## Cs2TlV3F12 (P-1, triclinic)
r2SCAN+U results
net magnetic moment per f.u.: 6.00 μB

## RbSrBiF6 (P-6, hexagonal)
r2SCAN meta-GGA results
net magnetic moment per f.u.: 0.00 μB

## Sr3Fe3NbSi2O14 (P321)
r2SCAN+U results
net magnetic moment per f.u.: 5.00 μB

## Ni2Pd4AgBi (P4/mmm, tetragonal)
r2SCAN meta-GGA results
remark: another spin order may be lower
net magnetic moment per f.u.: 1.48 μB

## alpha-NaMnO2 (C2/m)
r2SCAN+U results
net magnetic moment per f.u.: 0.00 μB

## Co3Pt4Cu5 (P3m1)
HSE12s results
remark: doubtful: the cell isn't fully relaxed; another spin order may be lower
net magnetic moment per f.u.: 7.47 μB

## BiSbS4 (Cmc2_1, orthorhombic)
vdW-DF-cx results
net magnetic moment per f.u.: 0.00 μB

## bismuth chromite (C2, monoclinic)
PBE+U results
net magnetic moment per f.u.: 2.5 μB

## CaHf2TaO6 (Immm)
r2SCANh results
net magnetic moment per f.u.: 0.00 μB

## perovskite calcium manganite (Pnma, orthorhombic)
r2SCAN+U results
net magnetic moment per f.u.: 0.00 μB

## Sr7NiGa16Te16Se16 (P2, monoclinic)
HSEsol results
net magnetic moment per f.u.: 0.00 μB

## FeCo3Ni3 (R3m, rhombohedral)
DFT (PBEsol) results
net magnetic moment per f.u.: 9.08 μB

## Sc3SbI6 (Cm, monoclinic)
rev-vdW-DF2 results
net magnetic moment per f.u.: 0.00 μB

## CoMgAl4O8 (F-43m, cubic)
DFT (PBEsol) results
remark: another spin order may be lower
net magnetic moment per f.u.: 3.00 μB

## SrLaPt2Sb2 (P-3m1, trigonal)
r2SCAN meta-GGA results
net magnetic moment per f.u.: 0.00 μB

## cubic potassium hexafluoromanganate(IV)
r2SCAN meta-GGA results
net magnetic moment per f.u.: 0.00 μB